Task: estimate the SOGGA result for KAg2CuO2 (I4/mmm).
Answer: unit cell volume 192.0 Å³, number of formula units Z 2 and volume per atom 16.00 Å³

Q: What does r²SCAN+rVV10 give for LiBa2Pd4Bi3 (P-4m2, No. 115)?
A: The unit cell volume (Z = 1) is 248.6 Å³.

Q: What does r²SCAN+rVV10 give for NH4SF3 (P1, No. 1)?
A: The unit cell volume is 94.86 Å³ and the number of atoms in the cell is 9.

Task: estimate the r²SCAN result for Ti2MnCo2Ga (R-3m, No. 166).
Answer: unit cell volume (hexagonal axes, 54 atoms) 727.4 Å³

Task: estimate the r²SCAN result for CuAu-ordered CuGaTe2.
Answer: unit cell volume 109.3 Å³ and number of atoms in the cell 4

Task: estimate the r²SCAN result for ordered Hg0.25Zn0.75Se0.25Te0.5S0.25 (Pm, No. 6).
Answer: unit cell volume (8 atoms) 208.5 Å³ and volume per atom 26.06 Å³

Q: What does PBEsol give for ordered Cd0.2Mg0.6Zn0.2S0.4Te0.6 (Cm, No. 8)?
A: The unit cell volume (20 atoms) is 556.7 Å³.

Task: estimate the r²SCAN result for MgPb5ZnTe7 (R3m, No. 160).
Answer: unit cell volume (hexagonal axes) 1736 Å³ and number of formula units Z 3

Q: What does r²SCAN give for spinel Cu2GeO4 (I4_1/amd, No. 141)?
A: The unit cell volume is 302.7 Å³ and the number of formula units Z is 4.

Q: What does PET-OMat-S (machine-learned potential) give for Cs4GaBr5 (I4, No. 79)?
A: The unit cell volume is 946.7 Å³, the number of formula units Z is 2 and the volume per atom is 47.34 Å³.

Q: What does PBEsol give for Ni5PdSi3 (Amm2, No. 38)?
A: The unit cell volume (18 atoms) is 203.6 Å³.

Task: estimate the r²SCAN+U result for LiLa2FeO6 (R-3).
Answer: unit cell volume (hexagonal axes) 338.4 Å³ and number of formula units Z 3

Task: estimate the r²SCAN result for MnTaN (P4/nmm).
Answer: unit cell volume (Z = 2) 69.48 Å³ and volume per atom 11.58 Å³

Q: What does r²SCAN give for MgTiO3 (I4/m, No. 87)?
A: The unit cell volume (40 atoms) is 538.1 Å³.

Q: What does WC give for N-phase NaNbO3?
A: The unit cell volume (hexagonal axes) is 360.6 Å³, the number of atoms in the cell is 30 and the volume per atom is 12.02 Å³.

Task: estimate the PBEsol result for CuAgCd4Ga2Se8 (Pm, No. 6).
Answer: unit cell volume 407.8 Å³ and number of formula units Z 1